Computed values

compound; space group; functional; abs. cross section per particle volume (small sphere in water, 400–700 nm) [μm²/μm³]; abs. cross section per particle volume (small sphere in water, 700–1350 nm) [μm²/μm³]
L10 PtZn; -; DFT-r2SCAN; 20; 6.0
La2AgZn3Ge4; P-4m2; DFT-r2SCAN; 12; 4.4
YMgO; Cmce; DFT-r2SCAN; 50; 2.0
Y3Mg3Pt2Cu; P-62m; DFT-r2SCAN; 23; 6.1
Ba3Mg7Ga4; C2/m; DFT-r2SCAN; 19; 5.2
LaSc4Al5; P4/mmm; DFT-r2SCAN; 14; 3.8
PdAu5Zn6; Immm; DFT-r2SCAN; 24; 0.87
La2CuSi; Amm2; DFT-r2SCAN; 18; 6.0
LaPd8Au4; I4/mmm; DFT-r2SCAN; 15; 5.3
Sr4Pd3Cu; Pmm2; DFT-r2SCAN; 26; 8.2
TiPd9Sb2; P4/mmm; DFT-r2SCAN; 12; 3.7
SrNiAl9; P6_3/mmc; DFT-r2SCAN; 7.8; 3.0
LaCu2GaP; I4mm; DFT-r2SCAN; 14; 6.3
MgAgAl2; Cmcm; DFT-r2SCAN; 8.3; 4.2
Ca3NiGe3; C2/m; DFT-r2SCAN; 15; 8.1
ScCo4Si2; P4_2/mnm; DFT-r2SCAN; 18; 4.2
Cu2ZnAl; P4/mmm; DFT-r2SCAN; 11; 6.0
LaCuSi; I4_1md; DFT-r2SCAN; 17; 6.4
LaYInSn; Amm2; DFT-r2SCAN; 15; 5.4
Hf6WSb2; P-62m; DFT-r2SCAN; 14; 4.7
Ba2Ir3Al9; Cmcm; DFT-r2SCAN; 11; 5.5
SrLaIn; Pnma; DFT-r2SCAN; 21; 4.4
Sc3Cu2Al7; R-3m; DFT-r2SCAN; 12; 3.9
Sc3ZnO; P63/m; DFT-r2SCAN; 20; 7.0